Computed values

r2SCAN meta-GGA predicts that V3Sb2 (#12) has an rms displacement of V along the a axis at 298 K of 0.073 Å, an rms vibrational amplitude of V in the b direction at 298 K of 0.074 Å, a √⟨u_c²⟩ of V at 298 K of 0.074 Å, an rms displacement of Sb along the a axis at 298 K of 0.074 Å, an rms vibrational amplitude of Sb in the b direction at 298 K of 0.078 Å and a √⟨u_c²⟩ of Sb at 298 K of 0.074 Å. r2SCAN+rVV10 predicts that BaS2 (C2/c) has an rms displacement of Ba along the a axis at 298 K of 0.120 Å, an rms vibrational amplitude of Ba in the b direction at 298 K of 0.122 Å, a √⟨u_c²⟩ of Ba at 298 K of 0.116 Å, an rms displacement of S along the a axis at 298 K of 0.119 Å, an rms vibrational amplitude of S in the b direction at 298 K of 0.132 Å and a √⟨u_c²⟩ of S at 298 K of 0.130 Å. r2SCAN meta-GGA predicts that MgBaO2 (#63) has an rms displacement of Ba along the a axis at 298 K of 0.076 Å, an rms vibrational amplitude of Ba in the b direction at 298 K of 0.084 Å, a √⟨u_c²⟩ of Ba at 298 K of 0.101 Å, an rms displacement of Mg along the a axis at 298 K of 0.080 Å, an rms vibrational amplitude of Mg in the b direction at 298 K of 0.073 Å and a √⟨u_c²⟩ of Mg at 298 K of 0.074 Å. r2SCAN meta-GGA predicts that double perovskite IrCeSr2O6 has an rms displacement of Sr along the a axis at 298 K of 0.091 Å, an rms vibrational amplitude of Sr in the b direction at 298 K of 0.093 Å, a √⟨u_c²⟩ of Sr at 298 K of 0.092 Å, an rms displacement of Ce along the a axis at 298 K of 0.063 Å, an rms vibrational amplitude of Ce in the b direction at 298 K of 0.063 Å and a √⟨u_c²⟩ of Ce at 298 K of 0.064 Å. r2SCAN+U predicts that BaCo3P4O14 (#14) has an rms displacement of P along the a axis at 298 K of 0.069 Å, an rms vibrational amplitude of P in the b direction at 298 K of 0.077 Å, a √⟨u_c²⟩ of P at 298 K of 0.066 Å, an rms displacement of O along the a axis at 298 K of 0.089 Å, an rms vibrational amplitude of O in the b direction at 298 K of 0.095 Å and a √⟨u_c²⟩ of O at 298 K of 0.088 Å. r2SCAN meta-GGA predicts that TiPdGe (P-62m) has a √⟨u_c²⟩ of Ti at 298 K of 0.077 Å, an rms displacement of Ti perpendicular to c at 298 K of 0.077 Å, a √⟨u_c²⟩ of Pd at 298 K of 0.101 Å, an rms displacement of Pd perpendicular to c at 298 K of 0.074 Å, a √⟨u_c²⟩ of Ge at 298 K of 0.073 Å and an rms displacement of Ge perpendicular to c at 298 K of 0.078 Å. r2SCAN+rVV10 gives ScCuSrTe2Se (#63) an rms displacement of Se along the a axis at 298 K of 0.091 Å, an rms vibrational amplitude of Se in the b direction at 298 K of 0.097 Å and a √⟨u_c²⟩ of Se at 298 K of 0.090 Å. r2SCAN meta-GGA predicts that PbFCl-type calcium hydride chloride has a √⟨u_c²⟩ of Ca at 298 K of 0.119 Å, an rms displacement of Ca perpendicular to c at 298 K of 0.090 Å, a √⟨u_c²⟩ of H at 298 K of 0.156 Å, an rms displacement of H perpendicular to c at 298 K of 0.148 Å, a √⟨u_c²⟩ of Cl at 298 K of 0.115 Å and an rms displacement of Cl perpendicular to c at 298 K of 0.104 Å. r2SCAN meta-GGA predicts that Sn3Sr2O8 (#12) has an rms displacement of O along the a axis at 298 K of 0.084 Å, an rms vibrational amplitude of O in the b direction at 298 K of 0.081 Å and a √⟨u_c²⟩ of O at 298 K of 0.082 Å. r2SCAN+U predicts that MoNb2O6 (#13) has an rms displacement of O along the a axis at 298 K of 0.076 Å, an rms vibrational amplitude of O in the b direction at 298 K of 0.073 Å and a √⟨u_c²⟩ of O at 298 K of 0.073 Å. r2SCAN meta-GGA predicts that Ca10As6O24Se (#147) has a √⟨u_c²⟩ of Ca at 298 K of 0.090 Å, an rms displacement of Ca perpendicular to c at 298 K of 0.101 Å, a √⟨u_c²⟩ of As at 298 K of 0.078 Å, an rms displacement of As perpendicular to c at 298 K of 0.078 Å, a √⟨u_c²⟩ of O at 298 K of 0.111 Å and an rms displacement of O perpendicular to c at 298 K of 0.118 Å. r2SCAN meta-GGA gives BaCuO2 (Cmcm) an rms displacement of O along the a axis at 298 K of 0.090 Å, an rms vibrational amplitude of O in the b direction at 298 K of 0.099 Å and a √⟨u_c²⟩ of O at 298 K of 0.109 Å. r2SCAN+rVV10 gives Ba3Se2S (#15) an rms displacement of S along the a axis at 298 K of 0.109 Å, an rms vibrational amplitude of S in the b direction at 298 K of 0.111 Å and a √⟨u_c²⟩ of S at 298 K of 0.109 Å. r2SCAN meta-GGA gives TbCuSO7H3 (#62) an rms displacement of Tb along the a axis at 298 K of 0.080 Å, an rms vibrational amplitude of Tb in the b direction at 298 K of 0.070 Å, a √⟨u_c²⟩ of Tb at 298 K of 0.071 Å, an rms displacement of Cu along the a axis at 298 K of 0.118 Å, an rms vibrational amplitude of Cu in the b direction at 298 K of 0.094 Å and a √⟨u_c²⟩ of Cu at 298 K of 0.074 Å. r2SCAN+U gives Ba4FeTaO8 (Cmmm) an rms displacement of Ba along the a axis at 298 K of 0.084 Å, an rms vibrational amplitude of Ba in the b direction at 298 K of 0.074 Å, a √⟨u_c²⟩ of Ba at 298 K of 0.084 Å, an rms displacement of Fe along the a axis at 298 K of 0.070 Å, an rms vibrational amplitude of Fe in the b direction at 298 K of 0.073 Å and a √⟨u_c²⟩ of Fe at 298 K of 0.069 Å. r2SCAN meta-GGA gives CaCTeO5 (#61) an rms displacement of Ca along the a axis at 298 K of 0.098 Å, an rms vibrational amplitude of Ca in the b direction at 298 K of 0.087 Å, a √⟨u_c²⟩ of Ca at 298 K of 0.086 Å, an rms displacement of C along the a axis at 298 K of 0.095 Å, an rms vibrational amplitude of C in the b direction at 298 K of 0.088 Å and a √⟨u_c²⟩ of C at 298 K of 0.080 Å. r2SCAN+U+rVV10 gives VFr2Cl6 (#139) a √⟨u_c²⟩ of Fr at 298 K of 0.155 Å, an rms displacement of Fr perpendicular to c at 298 K of 0.156 Å, a √⟨u_c²⟩ of V at 298 K of 0.138 Å, an rms displacement of V perpendicular to c at 298 K of 0.142 Å, a √⟨u_c²⟩ of Cl at 298 K of 0.156 Å and an rms displacement of Cl perpendicular to c at 298 K of 0.158 Å. r2SCAN meta-GGA predicts that Mg5ZnO6 (C2/m) has an rms displacement of Mg along the a axis at 298 K of 0.064 Å, an rms vibrational amplitude of Mg in the b direction at 298 K of 0.064 Å, a √⟨u_c²⟩ of Mg at 298 K of 0.064 Å, an rms displacement of Zn along the a axis at 298 K of 0.068 Å, an rms vibrational amplitude of Zn in the b direction at 298 K of 0.067 Å and a √⟨u_c²⟩ of Zn at 298 K of 0.067 Å. r2SCAN+rVV10 predicts that Al2BaTe4 (#125) has a √⟨u_c²⟩ of Ba at 298 K of 0.152 Å, an rms displacement of Ba perpendicular to c at 298 K of 0.119 Å, a √⟨u_c²⟩ of Al at 298 K of 0.099 Å, an rms displacement of Al perpendicular to c at 298 K of 0.124 Å, a √⟨u_c²⟩ of Te at 298 K of 0.110 Å and an rms displacement of Te perpendicular to c at 298 K of 0.122 Å. r2SCAN+rVV10 predicts that TiZrS4 (#10) has an rms displacement of Zr along the a axis at 298 K of 0.096 Å, an rms vibrational amplitude of Zr in the b direction at 298 K of 0.075 Å, a √⟨u_c²⟩ of Zr at 298 K of 0.132 Å, an rms displacement of Ti along the a axis at 298 K of 0.098 Å, an rms vibrational amplitude of Ti in the b direction at 298 K of 0.121 Å and a √⟨u_c²⟩ of Ti at 298 K of 0.147 Å. r2SCAN meta-GGA gives Hf2Ru3Sb2 (R3m) a √⟨u_c²⟩ of Hf at 298 K of 0.059 Å, an rms displacement of Hf perpendicular to c at 298 K of 0.059 Å, a √⟨u_c²⟩ of Ru at 298 K of 0.057 Å, an rms displacement of Ru perpendicular to c at 298 K of 0.057 Å, a √⟨u_c²⟩ of Sb at 298 K of 0.061 Å and an rms displacement of Sb perpendicular to c at 298 K of 0.060 Å. r2SCAN meta-GGA gives BaGa12O19 (barium hexagallate) (#186) a √⟨u_c²⟩ of Ba at 298 K of 0.071 Å, an rms displacement of Ba perpendicular to c at 298 K of 0.072 Å, a √⟨u_c²⟩ of Ga at 298 K of 0.072 Å, an rms displacement of Ga perpendicular to c at 298 K of 0.059 Å, a √⟨u_c²⟩ of O at 298 K of 0.071 Å and an rms displacement of O perpendicular to c at 298 K of 0.069 Å.